Simulation summary

r2SCAN with HSE06's shift gives Al0.77Si0.23O1.61 glass (remark: a learned potential made the glass) a calculated Tauc gap of 5.900 eV and a n (λ = 633 nm) of 1.630.